Calculated properties

r²SCAN+rVV10 gives Ga4GeSb2Se (I-42m) a lattice thermal conductivity along a at 300 K by the Boltzmann equation in r2SCAN of 10.22 W/(m K), a lattice thermal conductivity along b at 300 K by the Boltzmann equation in r2SCAN of 10.22 W/(m K), a lattice thermal conductivity along c at 300 K by the Boltzmann equation in r2SCAN of 9.35 W/(m K), a free path beyond which half of the heat is carried at 300 K by the Boltzmann equation in r2SCAN of 100.2 nm, a mean lattice thermal conductivity with one isotope of each element at 300 K by the Boltzmann equation in r2SCAN of 10.11 W/(m K) and a share of the heat-carrying phonons' scattering that is by four-phonon collisions at 300 K by the Boltzmann equation in r2SCAN of 11.0 %. r2SCAN gives cubic Cr3Al (Pm-3n) a reflectance (450 nm) of 49 %, a reflectance (550 nm) of 49 %, a reflectance (633 nm) of 48 % and a reflectance (650 nm) of 48 %. r2SCAN gives orthorhombic Ho2AlSi2 (Immm) a permittivity at 633 nm (ε1) of 6.0 and a permittivity at 633 nm (ε2) of 20. r²SCAN+rVV10 predicts that rhombohedral TlErSe2 (R-3m) has a field gradient Vzz (Tl) of -6.66 ×10²¹ V/m², a field gradient's asymmetry (Tl) of 0.00, a field gradient Vzz (Se) of 2.67 ×10²¹ V/m² and a field gradient's asymmetry (Se) of 0.00.